DFT results

TiW2N3 [R32] by OFR2 -> volume of the conventional unit cell (hexagonal axes, Z = 6) 356.4 Å³, volume per atom 9.899 Å³
La2NiReO6 [No. 148] by r2SCAN+U+rVV10 -> cell volume V (hexagonal axes, 30 atoms) 371.1 Å³
L12 Au3Ag by EAM (force field) -> cell volume (Z = 1) 67.21 Å³
Mn9Co2ZnO16 [No. 5] by PBE+U -> cell volume V 639.0 Å³, number of atoms in the cell 56